Calculated properties

With r²SCAN+U, we obtain for a (010)-oriented Cu3Ni2TaO6 surface (C2/m, #12) (on: cation) a ΔE_ads(CO) at a metal/metalloid cation site of -0.69 eV, a ΔE_ads(H2O) at a metal/metalloid cation site of -1.01 eV and an adsorption energy difference (CO minus H2O) at a metal or metalloid cation site of 0.33 eV.